Calculated properties

crystal & space group & functional & result \\
\hline
Sn$_3$SiO$_8$ & P2/m & rigid-ion Morse (force field) & volume of the unit cell 132.3 Å³; number of formula units Z 1 \\
ordered Al$_{0.5}$In$_{0.5}$Te & I222 & HISS & volume of the unit cell (16 atoms) 492.8 Å³ \\
SnC3 & P-6m2 & r2SCAN+rVV10 & volume of the unit cell (4 atoms) 63.20 Å³ \\
barium plutonium oxide Ba$_3$Pu$_2$O$_7$ & C2/m & r2SCAN+U & volume of the unit cell (Z = 2) 434.9 Å³; volume per atom 18.12 Å³ \\
lead magnesium molybdenum oxide PbMg$_2$MoO$_6$ & Cmcm & r2SCANh & volume of the unit cell (40 atoms) 566.4 Å³ \\
NaW2S4 & P2/m & MACE-MPA-0 (machine-learned potential) & volume of the unit cell (7 atoms) 133.6 Å³; volume per atom 19.08 Å³ \\
AlB$_2$N$_2$P & P3m1 & r2SCAN+SOC & volume of the unit cell 57.37 Å³; number of atoms in the cell 6; volume per atom 9.562 Å³ \\
zinc molybdenum sulfide ZnMo$_3$S$_4$ & P1 & r²SCAN & volume of the unit cell (Z = 2) 284.6 Å³ \\
zinc zirconium sulfide Zn$_3$ZrS$_5$ & Pmma & r2SCAN+rVV10 & volume of the unit cell 362.9 Å³; number of atoms in the cell 18 \\
intermetallic La$_2$Zn$_5$Al$_3$ & P$\bar{4}$m2 & LDA & volume of the unit cell 188.3 Å³; number of formula units Z 1; volume per atom 18.83 Å³ \\
WSSe & R3m & PET-OMat-S+D3(BJ) (machine-learned potential) & volume of the unit cell (hexagonal axes) 168.1 Å³; number of formula units Z 3; volume per atom 18.68 Å³ \\
SrPdH6 & R-3m & PET-MAD-S 1.6 (machine-learned potential) & volume of the unit cell (hexagonal axes, 24 atoms) 248.9 Å³ \\
copper titanium telluride Cu$_2$TiTe$_3$ & C2/m & r²SCAN & volume of the unit cell 569.3 Å³; number of atoms in the cell 24 \\
intermetallic MnCu$_7$Zn$_4$ & P$\bar{1}$ & r²SCAN & volume of the unit cell 148.8 Å³; number of formula units Z 1; volume per atom 12.40 Å³ \\
YNi2Si & Pnma & r²SCAN & volume of the unit cell 240.6 Å³; number of formula units Z 4; volume per atom 15.04 Å³ \\
ZrMoTe4 & P-6m2 & rev-vdW-DF2 & volume of the unit cell 166.7 Å³; number of formula units Z 1 \\
calcium iron silicide CaFe$_2$Si$_2$ & I4/mmm & revTPSS & volume of the unit cell 148.7 Å³; number of formula units Z 2 \\
GaSeI & Pca2$_1$ & r2SCAN+rVV10 & volume of the unit cell 383.3 Å³; number of atoms in the cell 12; volume per atom 31.94 Å³ \\
cadmium manganese telluride CdMnTe$_2$ & I$\bar{4}$2d & r2SCAN+rVV10 & volume of the unit cell (16 atoms) 522.1 Å³ \\
lead mercury sulfide Pb$_4$HgS$_5$ & I$\bar{4}$m2 & PBE & volume of the unit cell (20 atoms) 690.0 Å³ \\
lithium bismuth iodide Li$_3$Bi$_5$I$_{12}$ & R3 & r²SCAN & volume of the unit cell (hexagonal axes, Z = 3) 2518 Å³ \\
LaCrF6 & R-3 & PBEsol & volume of the unit cell (hexagonal axes) 278.6 Å³; number of formula units Z 3 \\
PtRhCo$_4$Ni$_2$Al$_8$ & I4/mmm & PBE & volume of the unit cell (32 atoms) 396.3 Å³ \\
KSrCO3F & P-6m2 & PBE+D3(BJ)-ATM & volume of the unit cell 113.8 Å³; number of formula units Z 1 \\
Rb2PdH2 & I4/mmm & MACE-MPA-0 (machine-learned potential) & volume of the unit cell (10 atoms) 239.2 Å³ \\
Ba6InBiSb & P-6 & PBEsol & volume of the unit cell (9 atoms) 377.7 Å³ \\
lead cadmium telluride PbCdTe$_2$ & C2/m & PBEsol & volume of the unit cell (16 atoms) 480.9 Å³; volume per atom 30.06 Å³ \\
Sr2TiTaO6 & P4/mmm & SevenNet-0 (machine-learned potential) & volume of the unit cell (Z = 1) 129.5 Å³ \\
intermetallic ScNbCo$_4$ & F$\bar{4}$3m & rMS-RPBEl & volume of the unit cell (Z = 4) 304.7 Å³ \\
intermetallic Pt$_2$Cu$_3$Al$_3$ & P$\bar{6}$2m & r²SCAN & volume of the unit cell (8 atoms) 111.8 Å³ \\
Si$_4$C$_3$Sn & P3m1 & r²SCAN & volume of the unit cell 107.1 Å³; number of atoms in the cell 8; volume per atom 13.39 Å³ \\
SrGeF & R$\bar{3}$m & HSE06 & volume of the unit cell (hexagonal axes, Z = 6) 378.6 Å³; volume per atom 21.03 Å³ \\